Calculated properties

Q: What does a dielectric-dependent hybrid+SOC give for SrZrO3/KTaO3 on KNbO3(001)?
A: The hole barrier from the first layer into the second is -0.243 eV, the computed first layer's gap is 5.905 eV and the computed second layer's gap is 3.755 eV.

Q: What does a dielectric-dependent hybrid+SOC give for β-AlGaO3/β-Al0.75In0.25GaO3 on β-Ga2O3(010) (remark: this method failed a lab check: barrier for holes)?
A: The hole barrier from the first layer into the second is -0.026 eV.